When Sn₂In₂Ca (Cmcm, #63) is calculated with r²SCAN, the reflectance (450 nm) is 80 %, the reflectance (550 nm) is 79 %, the reflectance (633 nm) is 81 % and the reflectance (650 nm) is 81 %. When BaTe₂ (C2/m, #12) is calculated with r2SCAN+SOC, the valence spin splitting is 0.00 meV, the valence spin splitting coefficient α is 0.00 eV Å, the conduction spin splitting is 0.00 meV and the conduction spin splitting coefficient α is 0.00 eV Å. When a nitrogen vacancy in Ca₃BN₃ (P4/mmm, #123) (Wyckoff position 1c at (0.5, 0.5, 0), growth conditions giving the defect its lowest formation energy) is calculated with r2SCAN with HSE06 band edges (remark: further charges may be stable), the formation energy with Fermi level in mid gap is -0.44 eV. We ran r2SCAN+rVV10 with HSE06 band edges on a zinc-on-selenium antisite defect in ordered Mg₀.₇₅Zn₀.₂₅Se (P4̄3m, #215) (in the growth regime where the defect forms most readily) (remark: further charges may be stable) and found that its formation energy with Fermi level in mid gap is 2.93 eV. We ran r²SCAN on the Zn₂RaO₃ (011) surface (Immm, #71) and found that its surface energy is 0.74 J/m². When HgLi₃Na₃Br₈ (R3̄m, #166) is calculated with r2SCAN+rVV10, the quadrupole coupling size (Li) is 0.0082 MHz and the highest NQR line (Li) is 0.0041 MHz. When ZrLiSe₂ (P3̄m1, #164) ([0001] axis strained uniaxially by +1.5%) is calculated with HSEsol (remark: without LO-TO splitting), the highest zone-center phonon frequency is 322 cm⁻¹. When PtSi₄ (Ccce, #68) (7.5 GPa) is calculated with DFT-LDA, the volume is 14.3 Å³ per atom. We ran HSE06+SOC on holes in ZnTa2N4 (Fd-3m) and found that its highest power factor over relaxation time (300 K) is 14 ×10¹⁰ W/(m K² s), its highest power factor over relaxation time (600 K) is 45 ×10¹⁰ W/(m K² s) and its highest power factor over relaxation time (900 K) is 78 ×10¹⁰ W/(m K² s). We ran r²SCAN on the (001) surface of AlTa2O6 (P42/mnm) (ending in TaO2 over AlO2, from the bulk band edges) and found that its surface electron affinity is 4.39 eV. We ran r²SCAN on Ag₂HF₃ (P1̄, #2) and found that its mean electron effective mass is 0.54 electron masses. When TiPbTlBr₆ (P1, #1) is calculated with HSE, the calculated band gap is 2.48 eV. When F (Cmce, #64) is calculated with r2SCAN+D3(BJ), the lowest optical phonon at the zone centre (negative if imaginary) is 28.42 cm⁻¹. When Al₄GaN₂P₃ (I4̄m2, #119) is calculated with r²SCAN, the calculated smallest direct gap is 0.233 eV. When Ru₆PdPtSi₄ (Pm, #6) is calculated with PET-OMat-S (machine-learned potential), the formation energy is -0.43 eV per atom. We ran HSE on the Al₂GaN₃ (101̄0) surface (P31m, #157) (4.7 Å slab) and found that its surface ionization energy is 6.07 eV. When a tantalum atom occupying a phosphorus lattice site in MgP₂ (Pna2₁, #33) is calculated with r2SCAN, against HSE06's band edges, the defect's donor level, below the conduction-band bottom is 1.79 eV, the defect's acceptor level, above the valence-band top is 1.44 eV, the defect's deepest level, from the nearer band edge is 0.61 eV, the peak of the defect's emission is 1.12 eV and the defect's classical barrier to capture is 1.04 eV. When Ti₂HfMg₃N₆ (C2/m, #12) is calculated with r²SCAN, the cohesive energy with spin-orbit coupling is 5.68 eV/atom. We ran r2SCAN+rVV10 with HSE06 band edges on a carbon atom occupying an antimony lattice site in Ga₄HgSb₄Te (R3m, #160) (at (0, 0, 0.85), Wyckoff 3a) and found that its transition level above valence band (0/-1) is 0.02 eV and its transition level below conduction band (0/-1) is 0.55 eV. When an antimony atom occupying an indium lattice site in InTe-II (with 6.25% antimony) is calculated with r²SCAN, the lattice constant a is 6.241 Å. When Sr2AgAl7 (P-4m2) is calculated with r²SCAN, the formation energy is -0.27 eV per atom. We ran r²SCAN on Ga₅Ni₃Ca₂ (Ibam, #72) and found that its mean Bader basin volume (Ca) is 13.2 Å³, its mean Bader basin volume (Ni) is 16.5 Å³ and its mean Bader basin volume (Ga) is 18.2 Å³. When Cu₄Ag₂F₉ (P1̄, #2) is calculated with r2SCAN+U, the volume is 13.0 Å³ per atom. We ran r²SCAN on In₈Ir₄Sr (I4/mmm, #139) and found that its colour CIELAB (L*) is 73, its colour CIELAB (a*) is 2, its colour CIELAB (b*) is 10 and its colour CIELAB (C*) is 10. We ran r²SCAN on CuHf₂Si₃ (Pmmn, #59) and found that its volume is 15.6 Å³ per atom. When RuTlCl₆ (R3̄m, #166) is calculated with r2SCAN+rVV10 shifted to the HSE06 gap, the calculated onset above band gap is 0.16 eV, the onset of direct absorption at 10 per μm is 1.71 eV, the direct absorption at 589 nm is 37 per μm and the efficiency of an ideal solar cell 0.5 μm thick by direct absorption is 26.3 %. We ran GGA-PBEsol on epsilon-Co₃N and found that its lattice constant a is 4.463 Å and its lattice constant c is 4.276 Å. When Ag₂BaGeSeS₃ (P1, #1) is calculated with r2SCAN+SOC (remark: The undoped crystal's own electrons and holes change the coefficient by 10 μV/K or more up to 10¹⁸ per cm³ at 900 K, and the second set's often at heavier doping and lower temperature too. Those values hang on the gap, and on giving electrons and holes the same relaxation time. r2SCAN usually makes a gap too narrow. HSE06 gives these bands a gap of 1.46 eV), the undoped Seebeck coefficient with scattering by density of states (600 K) is -39 μV/K and the undoped Seebeck coefficient with scattering by density of states (900 K) is 29 μV/K. We ran r2SCAN+rVV10 on BeGeAs₂ (I4̄2d, #122) and found that its bulk modulus is 79 GPa. When C₁₂H₁₂N₄O₄Zn (P1̄, #2) is calculated with r2SCAN+rVV10, the elastic constant (C24) is 6.6 GPa, the elastic constant (C25) is -0.9 GPa, the elastic constant (C26) is -1.9 GPa, the elastic constant (C34) is 3.2 GPa, the elastic constant (C35) is 0.0 GPa and the elastic constant (C36) is -0.9 GPa. When Fe₂YbSi₂ (I4/mmm, #139) is calculated with r²SCAN, the states at the Fermi level per eV per atom of its element (Yb 5d) is 0.28, the states at the Fermi level per eV per atom of its element (Yb 4f) is 2.55, the states at the Fermi level per eV per atom of its element (Fe 3d) is 0.48 and the states at the Fermi level per eV per atom of its element (Si 3p) is 0.22. We ran GGA-PBEsol on Ni₂LaMgSi₂ (P3̄m1, #164) and found that its formation energy is -0.65 eV per atom.